* trigonal CdHgZnTe₃ (P3m1, no. 156): MACE-MPA-0 (machine-learned potential) cell volume V 207.1 Å³, number of formula units Z 1
* WHg3 (I4/mmm): SevenNet-l3i5 (machine-learned potential) cell volume V 166.2 Å³, number of atoms in the cell 8
* HfTi2SnS8 (P3m1): HSE06+D3 cell volume V 258.6 Å³, number of atoms in the cell 12
* orthorhombic Cu₂Ir (Cmcm, no. 63): r2SCAN+SOC cell volume V (Z = 4) 151.8 Å³
* rhombohedral GaCrF₆ (R3̄, no. 148): PBE cell volume V (hexagonal axes) 300.2 Å³, number of formula units Z 3
* cubic WRh₃ (Pm3̄m, no. 221): MACE-MPA-0 (machine-learned potential) cell volume V 57.96 Å³, number of formula units Z 1
* trigonal CaBiSbO₆ (P312, no. 149): PBEsol cell volume V (Z = 1) 126.1 Å³, volume per atom 14.01 Å³
* rhombohedral CsYS₂ (R3̄m, no. 166): r2SCAN+rVV10 cell volume V (hexagonal axes, 12 atoms) 343.9 Å³
* cubic Li₂PtH₆ (Fm3̄m, no. 225): r2SCAN cell volume V (36 atoms) 299.5 Å³
* orthorhombic LaIrIn₂ (Cmcm, no. 63): PBEsol cell volume V 378.9 Å³, number of atoms in the cell 16
* VMnRuAl (F-43m): r2SCAN cell volume V (Z = 4) 207.0 Å³
* monoclinic ZnInAl₁₀ (C2/m, no. 12): LDA cell volume V 396.6 Å³, number of formula units Z 2
* orthorhombic Mg₃HgSTe₃ (Pmm2, no. 25): PBEsol cell volume V 246.7 Å³, number of formula units Z 1, volume per atom 30.83 Å³
* tetragonal Cs₂Cd₂AsBi (P4mm, no. 99): r2SCAN cell volume V (6 atoms) 212.8 Å³
* TiHfGe (P4/nmm): PBEsol cell volume V 106.7 Å³, number of atoms in the cell 6
* monoclinic Ca₂NiGe₆ (C2/m, no. 12): r2SCAN cell volume V (36 atoms) 708.1 Å³